{"compound": "TiO₂", "space_group": "P3₁21, trigonal", "method": "PBE+U", "unit-cell volume (9 atoms) [Å³]": 182.8}
{"compound": "Zn₃AuSr", "space_group": "Fmm2, orthorhombic", "method": "DFT-r2SCAN", "unit-cell volume [Å³]": 412.3, "number of formula units Z": 4}
{"compound": "BiLiO₂", "space_group": "R-3m, rhombohedral", "method": "DFT (LDA)", "unit-cell volume (hexagonal axes) [Å³]": 156.0, "number of formula units Z": 3}
{"compound": "In₂CS", "space_group": "I-42d, tetragonal", "method": "OFR2", "unit-cell volume (16 atoms) [Å³]": 329.2}